Calculated properties

Calculations on tetragonal Y₄CBi₂ (I4/mmm) with r²SCAN+rVV10 yield a ħω_p of 2.93 eV, an rms Fermi velocity ⟨v_F²⟩^(1/2) of 3.38 ×10⁵ m/s, a ρλ of 21.2 ×10⁻¹⁶ Ω m², a lowest Drude plasma frequency of 2.55 eV, an ωp,max of 3.10 eV and a resistivity–mean free path product along the best axis of 19.2 ×10⁻¹⁶ Ω m².
Calculations on hexagonal Hf₆ZnIn₂ (P6̄2m) with DFT (r2SCAN) yield a ħω_p of 3.87 eV, an rms Fermi velocity ⟨v_F²⟩^(1/2) of 4.11 ×10⁵ m/s, a ρλ of 14.0 ×10⁻¹⁶ Ω m², a lowest Drude plasma frequency of 1.68 eV, an ωp,max of 6.27 eV and a resistivity–mean free path product along the best axis of 5.50 ×10⁻¹⁶ Ω m².
Calculations on orthorhombic FeGaGe (Fddd) with DFT (r2SCAN) yield a ħω_p of 3.34 eV, an rms Fermi velocity ⟨v_F²⟩^(1/2) of 3.96 ×10⁵ m/s, a ρλ of 18.9 ×10⁻¹⁶ Ω m², a lowest Drude plasma frequency of 2.23 eV, an ωp,max of 4.33 eV and a resistivity–mean free path product along the best axis of 11.9 ×10⁻¹⁶ Ω m².
Calculations on ScZrFe (C2/m) with DFT (r2SCAN) yield a ħω_p of 2.00 eV, an rms Fermi velocity ⟨v_F²⟩^(1/2) of 1.92 ×10⁵ m/s, a ρλ of 25.9 ×10⁻¹⁶ Ω m², a lowest Drude plasma frequency of 1.43 eV, an ωp,max of 2.41 eV and a resistivity–mean free path product along the best axis of 18.4 ×10⁻¹⁶ Ω m².
Calculations on Sr3Fe2OsO9 (P-3m1) with r²SCAN+U yield a ħω_p of 1.33 eV, an rms Fermi velocity ⟨v_F²⟩^(1/2) of 1.66 ×10⁵ m/s, a ρλ of 48.3 ×10⁻¹⁶ Ω m², a lowest Drude plasma frequency of 0.06 eV, an ωp,max of 1.62 eV and a resistivity–mean free path product along the best axis of 32.2 ×10⁻¹⁶ Ω m².
With DFT (r2SCAN), we obtain for Er4NiGa12 (Im-3m) a ħω_p of 3.34 eV, an rms Fermi velocity ⟨v_F²⟩^(1/2) of 6.43 ×10⁵ m/s and a ρλ of 30.6 ×10⁻¹⁶ Ω m².
Calculations on monoclinic Na₂Mn₂VTe₆ (C2/m) with r²SCAN+rVV10 yield a ħω_p of 1.22 eV, an rms Fermi velocity ⟨v_F²⟩^(1/2) of 1.95 ×10⁵ m/s, a ρλ of 71.1 ×10⁻¹⁶ Ω m², a lowest Drude plasma frequency of 0.74 eV, an ωp,max of 1.42 eV and a resistivity–mean free path product along the best axis of 54.4 ×10⁻¹⁶ Ω m².
With DFT (r2SCAN), we obtain for hexagonal TaMnSi (P6̄2m) a ħω_p of 1.77 eV, an rms Fermi velocity ⟨v_F²⟩^(1/2) of 1.84 ×10⁵ m/s, a ρλ of 31.3 ×10⁻¹⁶ Ω m², a lowest Drude plasma frequency of 1.58 eV, an ωp,max of 2.09 eV and a resistivity–mean free path product along the best axis of 22.5 ×10⁻¹⁶ Ω m².
With DFT (r2SCAN), we obtain for CaMgPt2Si2 (P-3m1) a ħω_p of 6.00 eV, an rms Fermi velocity ⟨v_F²⟩^(1/2) of 8.45 ×10⁵ m/s, a ρλ of 12.5 ×10⁻¹⁶ Ω m², a lowest Drude plasma frequency of 2.73 eV, an ωp,max of 7.09 eV and a resistivity–mean free path product along the best axis of 9.22 ×10⁻¹⁶ Ω m².
With DFT (r2SCAN), we obtain for HfTi3Pd2 (P4mm) a ħω_p of 4.23 eV, an rms Fermi velocity ⟨v_F²⟩^(1/2) of 4.34 ×10⁵ m/s, a ρλ of 12.5 ×10⁻¹⁶ Ω m², a lowest Drude plasma frequency of 3.47 eV, an ωp,max of 4.56 eV and a resistivity–mean free path product along the best axis of 10.9 ×10⁻¹⁶ Ω m².
Calculations on tetragonal BaCu₄SbAs₂ (P4/mmm) with DFT (r2SCAN) yield a ħω_p of 4.14 eV, an rms Fermi velocity ⟨v_F²⟩^(1/2) of 6.25 ×10⁵ m/s, a ρλ of 18.6 ×10⁻¹⁶ Ω m², a lowest Drude plasma frequency of 2.76 eV, an ωp,max of 4.68 eV and a resistivity–mean free path product along the best axis of 14.7 ×10⁻¹⁶ Ω m².
With DFT (r2SCAN), we obtain for monoclinic Ca₂AlGe₂ (C2/m) a ħω_p of 1.30 eV, an rms Fermi velocity ⟨v_F²⟩^(1/2) of 3.20 ×10⁵ m/s, a ρλ of 102 ×10⁻¹⁶ Ω m², a lowest Drude plasma frequency of 0.89 eV, an ωp,max of 1.75 eV and a resistivity–mean free path product along the best axis of 60.3 ×10⁻¹⁶ Ω m².
Calculations on monoclinic EuY₃S₆ (P2₁/m) with DFT (r2SCAN) yield a ħω_p of 0.76 eV, an rms Fermi velocity ⟨v_F²⟩^(1/2) of 0.90 ×10⁵ m/s, a ρλ of 106 ×10⁻¹⁶ Ω m², a lowest Drude plasma frequency of 0.60 eV, an ωp,max of 0.84 eV and a resistivity–mean free path product along the best axis of 69.1 ×10⁻¹⁶ Ω m².
With DFT (r2SCAN), we obtain for tetragonal Cr₂MnFeAl₂ (P4mm) a ħω_p of 2.20 eV, an rms Fermi velocity ⟨v_F²⟩^(1/2) of 2.40 ×10⁵ m/s, a ρλ of 27.4 ×10⁻¹⁶ Ω m², a lowest Drude plasma frequency of 1.17 eV, an ωp,max of 2.56 eV and a resistivity–mean free path product along the best axis of 20.1 ×10⁻¹⁶ Ω m².
Calculations on monoclinic Zr₂TiNi₄P₄ (Pm) with DFT (r2SCAN) yield a ħω_p of 1.07 eV, an rms Fermi velocity ⟨v_F²⟩^(1/2) of 1.84 ×10⁵ m/s, a ρλ of 87.7 ×10⁻¹⁶ Ω m², a lowest Drude plasma frequency of 0.91 eV, an ωp,max of 1.19 eV and a resistivity–mean free path product along the best axis of 76.3 ×10⁻¹⁶ Ω m².
Calculations on orthorhombic RhIrO₄ (Cmmm) with DFT (r2SCAN) yield a ħω_p of 2.79 eV, an rms Fermi velocity ⟨v_F²⟩^(1/2) of 2.62 ×10⁵ m/s, a ρλ of 17.6 ×10⁻¹⁶ Ω m², a lowest Drude plasma frequency of 2.65 eV, an ωp,max of 2.86 eV and a resistivity–mean free path product along the best axis of 16.0 ×10⁻¹⁶ Ω m².
With DFT (r2SCAN), we obtain for PrCr4Al8 (I4/mmm) a ħω_p of 2.06 eV, an rms Fermi velocity ⟨v_F²⟩^(1/2) of 3.29 ×10⁵ m/s, a ρλ of 39.6 ×10⁻¹⁶ Ω m², a lowest Drude plasma frequency of 1.68 eV, an ωp,max of 2.23 eV and a resistivity–mean free path product along the best axis of 34.1 ×10⁻¹⁶ Ω m².
With DFT (r2SCAN), we obtain for monoclinic Rh₄Sn₃Si (Pm) a ħω_p of 4.70 eV, an rms Fermi velocity ⟨v_F²⟩^(1/2) of 6.27 ×10⁵ m/s, a ρλ of 14.8 ×10⁻¹⁶ Ω m², a lowest Drude plasma frequency of 2.53 eV, an ωp,max of 5.93 eV and a resistivity–mean free path product along the best axis of 9.28 ×10⁻¹⁶ Ω m².
With r²SCAN+rVV10, we obtain for monoclinic La₃Mg₂Sb₆ (C2/m) a ħω_p of 3.59 eV, an rms Fermi velocity ⟨v_F²⟩^(1/2) of 11.8 ×10⁵ m/s, a ρλ of 46.0 ×10⁻¹⁶ Ω m², a lowest Drude plasma frequency of 0.49 eV, an ωp,max of 4.40 eV and a resistivity–mean free path product along the best axis of 30.6 ×10⁻¹⁶ Ω m².
With DFT (r2SCAN), we obtain for Ca2Ni4Ga3Sn (P-4m2) a ħω_p of 4.33 eV, an rms Fermi velocity ⟨v_F²⟩^(1/2) of 4.85 ×10⁵ m/s, a ρλ of 13.4 ×10⁻¹⁶ Ω m², a lowest Drude plasma frequency of 3.23 eV, an ωp,max of 4.78 eV and a resistivity–mean free path product along the best axis of 10.8 ×10⁻¹⁶ Ω m².
Calculations on tetragonal ThZn₄Ga₃ (P4/mmm) with DFT (r2SCAN) yield a ħω_p of 4.73 eV, an rms Fermi velocity ⟨v_F²⟩^(1/2) of 8.53 ×10⁵ m/s, a ρλ of 20.5 ×10⁻¹⁶ Ω m², a lowest Drude plasma frequency of 3.28 eV, an ωp,max of 5.31 eV and a resistivity–mean free path product along the best axis of 17.1 ×10⁻¹⁶ Ω m².
Calculations on orthorhombic SrAuAl₂ (Cmcm) with DFT (r2SCAN) yield a ħω_p of 4.25 eV, an rms Fermi velocity ⟨v_F²⟩^(1/2) of 6.67 ×10⁵ m/s, a ρλ of 19.6 ×10⁻¹⁶ Ω m², a lowest Drude plasma frequency of 3.73 eV, an ωp,max of 4.85 eV and a resistivity–mean free path product along the best axis of 16.1 ×10⁻¹⁶ Ω m².
With DFT (r2SCAN), we obtain for LaFeNi2 (R-3m) a ħω_p of 2.31 eV, an rms Fermi velocity ⟨v_F²⟩^(1/2) of 2.24 ×10⁵ m/s, a ρλ of 22.7 ×10⁻¹⁶ Ω m², a lowest Drude plasma frequency of 1.35 eV, an ωp,max of 2.66 eV and a resistivity–mean free path product along the best axis of 17.4 ×10⁻¹⁶ Ω m².
With DFT (r2SCAN), we obtain for orthorhombic Sr₂Rh₂Ir (Immm) a ħω_p of 4.14 eV, an rms Fermi velocity ⟨v_F²⟩^(1/2) of 5.28 ×10⁵ m/s, a ρλ of 17.1 ×10⁻¹⁶ Ω m², a lowest Drude plasma frequency of 1.07 eV, an ωp,max of 5.70 eV and a resistivity–mean free path product along the best axis of 9.26 ×10⁻¹⁶ Ω m².
Calculations on rhombohedral CaCu₃Se₃ (R3̄) with DFT (r2SCAN) yield a ħω_p of 2.30 eV, an rms Fermi velocity ⟨v_F²⟩^(1/2) of 2.67 ×10⁵ m/s, a ρλ of 27.2 ×10⁻¹⁶ Ω m², a lowest Drude plasma frequency of 1.83 eV, an ωp,max of 2.51 eV and a resistivity–mean free path product along the best axis of 23.0 ×10⁻¹⁶ Ω m².
Calculations on orthorhombic TiW₃ (Immm) with DFT (r2SCAN) yield a ħω_p of 5.71 eV, an rms Fermi velocity ⟨v_F²⟩^(1/2) of 5.13 ×10⁵ m/s, a ρλ of 8.94 ×10⁻¹⁶ Ω m², a lowest Drude plasma frequency of 4.84 eV, an ωp,max of 6.28 eV and a resistivity–mean free path product along the best axis of 7.64 ×10⁻¹⁶ Ω m².
With r²SCAN+U, we obtain for orthorhombic CaYMn₂O₆ (Pmc2₁) a ħω_p of 2.52 eV, an rms Fermi velocity ⟨v_F²⟩^(1/2) of 4.21 ×10⁵ m/s, a ρλ of 35.3 ×10⁻¹⁶ Ω m², a lowest Drude plasma frequency of 2.35 eV, an ωp,max of 2.68 eV and a resistivity–mean free path product along the best axis of 31.1 ×10⁻¹⁶ Ω m².
With r²SCAN+U, we obtain for trigonal AgCrPuO₆ (P3̄1c) a ħω_p of 1.28 eV, an rms Fermi velocity ⟨v_F²⟩^(1/2) of 1.62 ×10⁵ m/s, a ρλ of 53.8 ×10⁻¹⁶ Ω m², a lowest Drude plasma frequency of 0.97 eV, an ωp,max of 1.74 eV and a resistivity–mean free path product along the best axis of 32.6 ×10⁻¹⁶ Ω m².
Calculations on YPd3Cu8 (P3m1) with DFT (r2SCAN) yield a ħω_p of 3.92 eV, an rms Fermi velocity ⟨v_F²⟩^(1/2) of 4.55 ×10⁵ m/s, a ρλ of 15.4 ×10⁻¹⁶ Ω m², a lowest Drude plasma frequency of 3.35 eV, an ωp,max of 4.17 eV and a resistivity–mean free path product along the best axis of 13.7 ×10⁻¹⁶ Ω m².
Calculations on cubic Mg₆ScS₈ (Fm3̄m) with DFT (r2SCAN) yield a ħω_p of 1.92 eV, an rms Fermi velocity ⟨v_F²⟩^(1/2) of 2.40 ×10⁵ m/s and a ρλ of 34.0 ×10⁻¹⁶ Ω m².
Calculations on tetragonal Mg₂Pd₂Sn (P4/mbm) with DFT (r2SCAN) yield a ħω_p of 5.66 eV, an rms Fermi velocity ⟨v_F²⟩^(1/2) of 8.47 ×10⁵ m/s, a ρλ of 13.8 ×10⁻¹⁶ Ω m², a lowest Drude plasma frequency of 5.50 eV, an ωp,max of 5.97 eV and a resistivity–mean free path product along the best axis of 12.4 ×10⁻¹⁶ Ω m².
With DFT (r2SCAN), we obtain for monoclinic La₃RuIn (P2₁/m) a ħω_p of 2.34 eV, an rms Fermi velocity ⟨v_F²⟩^(1/2) of 3.01 ×10⁵ m/s, a ρλ of 29.1 ×10⁻¹⁶ Ω m², a lowest Drude plasma frequency of 2.02 eV, an ωp,max of 2.50 eV and a resistivity–mean free path product along the best axis of 25.9 ×10⁻¹⁶ Ω m².